Q: What does PBEsol give for Li₂Mn₂TiSe₆ (P3̄1m)?
A: The total magnetic moment per atom is 0.38 μB/atom.

Task: estimate the rVV10 result for Sr₂NiI₆ (C2/m).
Answer: total magnetic moment per atom 0.22 μB/atom

Task: estimate the r2SCAN result for Y₂CoS (Cmcm).
Answer: total magnetic moment per atom 0.00 μB/atom

Q: What does PBEsol give for Ta₆AlSb (Pm3̄)?
A: The total magnetic moment per atom is 0.00 μB/atom.

Q: What does r2SCAN give for AgCO₃ (C2/c)?
A: The total magnetic moment per atom is 0.00 μB/atom.

Task: estimate the PBEsol+SOC result for Ru₃AgNi₂ (P3m1).
Answer: total magnetic moment per atom 0.09 μB/atom

Q: What does r2SCAN give for Co2Ni4Ga2C (P4/mmm)?
A: The total magnetic moment per atom is 0.00 μB/atom.

Q: What does r²SCAN+rVV10 give for Sn2VO3(BO3) (P1)?
A: The total magnetic moment per atom is 0.00 μB/atom.

Task: estimate the r2SCAN result for Na₂GaAlO₄ (I4̄).
Answer: total magnetic moment per atom 0.00 μB/atom

Q: What does r2SCAN give for La3Co2Ge4 (C2/m)?
A: The total magnetic moment per atom is 0.00 μB/atom.

Q: What does r2SCAN give for V₂S₃ (P2₁/m)?
A: The total magnetic moment per atom is 0.00 μB/atom.

Task: estimate the rev-vdW-DF2 result for ordered PdTe₀.₂₅Se₀.₇₅ (R3m).
Answer: total magnetic moment per atom 0.00 μB/atom

Task: estimate the r²SCAN+U result for Ruddlesden-Popper K₃Mn₂F₇.
Answer: total magnetic moment per atom 0.00 μB/atom

Task: estimate the r2SCAN result for Sc2BO (Cmcm).
Answer: total magnetic moment per atom 0.00 μB/atom

Q: What does r2SCAN give for MnCo₂Al₄ (I4/mmm)?
A: The total magnetic moment per atom is 0.19 μB/atom.

Task: estimate the r²SCAN+U result for AcCo₂O₆ (C2/m).
Answer: total magnetic moment per atom 0.00 μB/atom

Q: What does r2SCAN give for YVFe₁₁ (Imm2)?
A: The total magnetic moment per atom is 1.92 μB/atom.

Q: What does r2SCAN give for BaGa₂MoS₆ (Pc)?
A: The total magnetic moment per atom is 0.00 μB/atom.

Task: estimate the r2SCAN result for Fe₂(P₂O₇)Cl₂ (C2).
Answer: total magnetic moment per atom 0.00 μB/atom

Task: estimate the r²SCANh result for InB₁₅As₈P₈ (C2).
Answer: total magnetic moment per atom 0.00 μB/atom

Q: What does r²SCAN+U+rVV10 give for Cu₁₇O₁₈ (P1̄)?
A: The total magnetic moment per atom is 0.00 μB/atom.

Q: What does PBEsol give for TiV₃ (P4/nmm)?
A: The total magnetic moment per atom is 0.00 μB/atom.

Task: estimate the PBEsol result for MnNi7 (Cmmm) (on the lattice of MnPd7).
Answer: total magnetic moment per atom 1.07 μB/atom

Q: What does r2SCAN give for Ta4Nb5V (P4/mmm)?
A: The total magnetic moment per atom is 0.00 μB/atom.